{"compound": "Rh₃LaC", "space_group": "Pm3̄m, No. 221", "method": "DFT-r2SCAN", "plasma frequency [eV]": 2.99, "√⟨v_F²⟩ [×10⁵ m/s]": 5.46, "ρλ [×10⁻¹⁶ Ω m²]": 34.0}
{"compound": "MnFeB2", "space_group": "Amm2", "system": "(010) surface, 5.8 Å film", "method": "r2SCAN+rVV10", "near-Fermi-level density of states (DOS, window half-width ≈ 0.2 eV) [states/eV per atom]": 0.387, "degree of spin polarisation around EF [%]": -8.25, "max. atomic spin moment ms [μ_B]": 3.339}